LAK run on Ti2ZnSb3 (space group P-4m2) finished: unit cell volume (Z = 1) = 126.0 Å³
DFT-PBEsol run on Pt2PdFe9 (space group P4/mmm) finished: unit cell volume (Z = 1) = 148.8 Å³, volume per atom = 12.40 Å³
DFT-r2SCAN run on Co3Pd3GeSi2 (space group P-62m) finished: unit cell volume (Z = 1) = 117.2 Å³, volume per atom = 13.02 Å³
DFT-PBE run on GaAl2P2N (space group P3m1) finished: unit cell volume (6 atoms) = 103.6 Å³, volume per atom = 17.27 Å³
r2SCAN+D3(BJ) run on MoW3S8 (space group R3m) finished: unit cell volume (hexagonal axes) = 645.2 Å³, number of formula units Z = 3
DFT-PBEsol run on Hf2Ti2AlN3 (space group P-3m1) finished: unit cell volume = 196.2 Å³, number of formula units Z = 2, volume per atom = 12.26 Å³
PBE+U run on cubic perovskite PbSnO3 finished: unit cell volume (5 atoms) = 70.10 Å³, volume per atom = 14.02 Å³
DFT-PBE run on Ba2TiSnO6 (space group P4/mmm) finished: unit cell volume (Z = 1) = 137.8 Å³